crystal	space group	theory	result
In2K3Sb3	Cmcm	r²SCAN+rVV10	unit cell volume 1097 Å³; number of formula units Z 4
InAuZn2S4	R-3m	DFT-r2SCAN	unit cell volume (hexagonal axes) 517.9 Å³; number of formula units Z 3
AlIn2N3	Cmc2_1	DFT-PBEsol	unit cell volume 325.5 Å³; number of formula units Z 4
β-lead tellurite	-	DFT-r2SCAN	unit cell volume 345.2 Å³; number of atoms in the cell 20; volume per atom 17.26 Å³